DFT results

| crystal | space group | method | result |
|---|---|---|---|
| Zr on top of ZnS(110) | - | DFT (r2SCAN) | specific interfacial energy -1.47 J/m^2 |
| C7H9N | C2/c | HSE06+BSE | binding energy of the lowest zero-momentum exciton 2.661 eV; lowest optically allowed excitonic transition energy 3.661 eV |
| Y2MnIr2 | Immm | DFT (r2SCAN) | principal component of the electric field gradient at the yttrium site -6.68 ×10²¹ V/m²; η of the EFG at Y 0.45; principal component of the electric field gradient at the manganese site 9.41 ×10²¹ V/m²; η of the EFG at Mn 0.51; absolute value of the nuclear quadrupole coupling constant of manganese 75.1 MHz; highest pure quadrupole resonance frequency of manganese 21.5 MHz |
| La5In2Ge | Pbam | DFT (r2SCAN) | bare plasma frequency ω_pl 1.92 eV; root mean square (RMS) electron velocity on the Fermi surface 2.31 ×10⁵ m/s; ρλ 33.3 ×10⁻¹⁶ Ω m²; smallest principal plasma frequency 1.50 eV; maximum plasma frequency 2.53 eV; ρλ along the most favorable axis 19.2 ×10⁻¹⁶ Ω m² |